## La3PSe2 [C2/m, no. 12]
r2SCAN+rVV10 results
interband ε2 (3 eV): 4.2
interband ε2 (5 eV): 6.5

## Ru2NbSi [P4/mmm, no. 123]
r²SCAN results
interband ε2 (0.5 eV): 26
interband ε2 (0.75 eV): 15
interband ε2 (1 eV): 9.6
interband ε2 (1.25 eV): 22
interband ε2 (1.5 eV): 19
interband ε2 (2 eV): 24

## Rh5Zn2SiB2 [P4/mbm]
r²SCAN results
interband ε2 (0.5 eV): 40
interband ε2 (0.75 eV): 35
interband ε2 (1 eV): 38
interband ε2 (1.25 eV): 27
interband ε2 (1.5 eV): 21
interband ε2 (2 eV): 18

## SrNi2Al9 [I41/amd, no. 141]
r²SCAN results
interband ε2 (3 eV): 17
interband ε2 (5 eV): 6.4

## NiIrO4 [Cmmm, no. 65]
r2SCAN+U results
interband ε2 (3 eV): 4.4
interband ε2 (5 eV): 3.0

## Gd2FeCo2 [Immm]
r²SCAN results
interband ε2 (3 eV): 15
interband ε2 (5 eV): 6.7

## Pd5Cu6Au [Cmmm]
r²SCAN results
interband ε2 (3 eV): 9.7
interband ε2 (5 eV): 5.9

## YMgRhAu [F-43m, no. 216]
r²SCAN results
interband ε2 (3 eV): 7.2
interband ε2 (5 eV): 6.7

## LaNi2RuGa4 [R-3m]
r²SCAN results
interband ε2 (3 eV): 11
interband ε2 (5 eV): 9.4

## CuAlSe2 [R3m, no. 160]
r²SCAN results
interband ε2 (0.5 eV): 1.5
interband ε2 (0.75 eV): 0.70
interband ε2 (1 eV): 0.50
interband ε2 (1.25 eV): 0.60
interband ε2 (1.5 eV): 0.73
interband ε2 (2 eV): 2.4

## HfPdAl [Pnma, no. 62]
r²SCAN results
interband ε2 (0.5 eV): 62
interband ε2 (0.75 eV): 45
interband ε2 (1 eV): 45
interband ε2 (1.25 eV): 28
interband ε2 (1.5 eV): 21
interband ε2 (2 eV): 16

## Ti3ZnCN [P-3m1, no. 164]
r²SCAN results
interband ε2 (3 eV): 12
interband ε2 (5 eV): 11

## YCu2Au4 [I4/mmm, no. 139]
r²SCAN results
interband ε2 (3 eV): 8.3
interband ε2 (5 eV): 6.6

## Zr5CN4 [R-3m, no. 166]
r²SCAN results
interband ε2 (3 eV): 1.9
interband ε2 (5 eV): 6.9

## Mg2Ga6Ge [Immm]
r²SCAN results
interband ε2 (0.5 eV): 205
interband ε2 (0.75 eV): 119
interband ε2 (1 eV): 76
interband ε2 (1.25 eV): 59
interband ε2 (1.5 eV): 44
interband ε2 (2 eV): 27

## Y2NiSe [Cmcm]
r²SCAN results
interband ε2 (3 eV): 6.0
interband ε2 (5 eV): 6.0

## Hf2RuIr [Cmcm, no. 63]
r²SCAN results
interband ε2 (0.5 eV): 44
interband ε2 (0.75 eV): 49
interband ε2 (1 eV): 31
interband ε2 (1.25 eV): 22
interband ε2 (1.5 eV): 21
interband ε2 (2 eV): 20

## NiAu4Zn5 [P4/mmm]
r²SCAN results
interband ε2 (3 eV): 10
interband ε2 (5 eV): 4.8

## Ba2Sc2Bi2As [I4/mmm]
r2SCAN+rVV10 results
interband ε2 (3 eV): 11
interband ε2 (5 eV): 5.8

## MgPdPt2 [P4/mmm, no. 123]
r²SCAN results
interband ε2 (0.5 eV): 48
interband ε2 (0.75 eV): 42
interband ε2 (1 eV): 39
interband ε2 (1.25 eV): 28
interband ε2 (1.5 eV): 26
interband ε2 (2 eV): 18

## CaYB12 [P4/mmm, no. 123]
r²SCAN results
interband ε2 (0.5 eV): 8.5
interband ε2 (0.75 eV): 7.6
interband ε2 (1 eV): 8.4
interband ε2 (1.25 eV): 2.8
interband ε2 (1.5 eV): 1.4
interband ε2 (2 eV): 0.73

## CaIr3Ge2 [P6/mmm, no. 191]
r²SCAN results
interband ε2 (3 eV): 7.8
interband ε2 (5 eV): 6.4

## Y5Ir2Zn [I4/mcm, no. 140]
r²SCAN results
interband ε2 (3 eV): 9.4
interband ε2 (5 eV): 6.1

## Sc2PO [R-3m, no. 166]
r²SCAN results
interband ε2 (3 eV): 6.7
interband ε2 (5 eV): 5.6